formula  space group  theory  remark  result
TiCu2P2  P-3m1  r2SCAN  -  unit cell volume (Z = 1) 71.20 Å³
DyYFe2O6  Pmc2_1  r²SCAN+U  -  unit cell volume (Z = 2) 225.4 Å³
B11 TiAg  P4/nmm  revTPSS  -  unit cell volume (4 atoms) 66.84 Å³
Ba3Pt2Zn2As4  P-3m1  r2SCAN  -  unit cell volume 277.5 Å³; number of atoms in the cell 11
Y6In2GaP3  C2/m  r²SCAN-L  -  unit cell volume (Z = 2) 612.5 Å³; volume per atom 25.52 Å³
ThOsC6  P6/mmm  r²SCAN+rVV10  -  unit cell volume (Z = 2) 193.1 Å³; volume per atom 12.07 Å³
SrPbZn2O2S2  P3m1  r²SCAN+rVV10  -  unit cell volume 152.7 Å³; number of formula units Z 1
AlGaSb2  P-4m2  PET-OMAD-S (machine-learned potential)  -  unit cell volume (4 atoms) 115.3 Å³
HfHgTe2  R-3m  optB88-vdW  -  unit cell volume (hexagonal axes, Z = 3) 435.6 Å³; volume per atom 36.30 Å³
C16H4F6P2O2  P-1  HSE06+D3  -  unit cell volume (30 atoms) 366.5 Å³; volume per atom 12.22 Å³
CoIn4  I4/mmm  r2SCAN  -  unit cell volume 228.0 Å³; number of formula units Z 2; volume per atom 22.80 Å³
CdTi4(AsO4)6  P-1  r2SCAN  -  unit cell volume (70 atoms) 956.9 Å³
HfNbTc2  Fm-3m  r2SCAN  -  unit cell volume (16 atoms) 264.5 Å³; volume per atom 16.53 Å³
Sc2P3N7  P-42_1m  r2SCAN  -  unit cell volume 249.6 Å³; number of formula units Z 2
Ti3Co6NiPt2  C2/m  r2SCAN  doubtful  unit cell volume 299.7 Å³; number of atoms in the cell 24; volume per atom 12.49 Å³
SnPb3S4  Pm-3m  LDA  -  unit cell volume 196.7 Å³; number of atoms in the cell 8